{"compound": "CsRbCoBr4", "space_group": "P21/m, No. 11", "method": "r²SCAN+U+rVV10", "m_e* (9° from [001]) [mₑ]": 31}
{"compound": "V3OF11", "space_group": "Pc", "method": "r²SCAN+U+rVV10", "electron effective mass along the c axis [mₑ]": 2.1, "electron effective mass along the b axis [mₑ]": 14}
{"compound": "Y2Hf2O5S2", "space_group": "I4/mmm, No. 139", "method": "r2SCAN", "ab-plane effective electron mass [mₑ]": 0.40, "electron effective mass along the c axis [mₑ]": 35}
{"compound": "ZnIn2TeS3", "space_group": "P1", "method": "r²SCAN+rVV10", "conduction-band effective mass at 5° from [11−1] [mₑ]": 0.17, "conduction-band effective mass at 9° from [1−10] [mₑ]": 0.21, "conduction-band effective mass at 10° from [111] [mₑ]": 0.23}
{"compound": "Ba4CaTi5O15", "space_group": "P4/mmm, No. 123", "method": "r2SCAN", "ab-plane effective electron mass [mₑ]": 0.69, "electron effective mass along the c axis [mₑ]": 0.90}
{"compound": "InSe2", "space_group": "C2/m, No. 12", "method": "r²SCAN+rVV10", "electron effective mass along the b axis [mₑ]": 0.15, "conduction-band effective mass at 32° from the normal to the (001) plane [mₑ]": 0.15, "electron m* at 32° relative to the a axis [mₑ]": 0.50}
{"compound": "CH8BeF4LiNO", "space_group": "P21/c, No. 14", "method": "r²SCAN+rVV10", "electron effective mass along the b axis [mₑ]": 0.64, "conduction-band effective mass at 20° from [10−1] [mₑ]": 0.95, "conduction-band effective mass at 8° from [101] [mₑ]": 2.5}
{"compound": "C16H16BeN2O3", "space_group": "P-1, No. 2", "method": "r²SCAN+rVV10", "conduction-band effective mass at 13° from [1−10] [mₑ]": 3.5, "conduction-band effective mass at 15° from [10−1] [mₑ]": 4.1, "conduction-band effective mass at 23° from [111] [mₑ]": 7.1}
{"compound": "Na6P4O10·4H2O", "space_group": "P-1, No. 2", "method": "r2SCAN", "conduction-band effective mass at 18° from the normal to the (001) plane [mₑ]": 1.9, "electron effective mass at 9° from the b axis [mₑ]": 21, "electron eff. mass (28° off the (100) normal) [mₑ]": 44}
{"compound": "Tl3LaTb2Se6", "space_group": "C2/m", "method": "r²SCAN+rVV10", "conduction-band effective mass along a [mₑ]": 0.57, "electron effective mass along the b axis [mₑ]": 0.85, "effective electron mass along c* [mₑ]": 2.9}
{"compound": "Y5GaS9", "space_group": "P-1", "method": "r²SCAN+rVV10", "electron m* at 8° relative to the a axis [mₑ]": 0.51, "electron effective mass at 13° from the b axis [mₑ]": 0.72, "conduction-band effective mass at 9° from the normal to the (001) plane [mₑ]": 1.0}
{"compound": "Y2GeCl2", "space_group": "P-3m1, No. 164", "method": "r²SCAN+rVV10", "ab-plane effective electron mass [mₑ]": 0.24, "electron effective mass along the c axis [mₑ]": 1.0}